Calculated properties

[r²SCAN+U] Rb2CoFeO4 in Pc: cell volume V = 269.6 Å³, number of formula units Z = 2, volume per atom = 16.85 Å³